DFT results

LaMgB3O7 [Cmme] by r2SCAN meta-GGA -> vibrational free energy (50 K) 107 meV/atom, vibrational free energy (100 K) 106 meV/atom, vibrational free energy (200 K) 102 meV/atom, vibrational free energy (298 K) 92 meV/atom, vibrational free energy (600 K) 36 meV/atom, vibrational free energy (1000 K) -87 meV/atom
BaBi2O6 [P-31m], at T = 600 K by r2SCAN meta-GGA -> lattice thermal conductivity within one 100 nm grain (a) 2.1 W/(m K), lattice thermal conductivity within one 100 nm grain (b) 2.1 W/(m K), lattice thermal conductivity within one 100 nm grain (c) 1.1 W/(m K)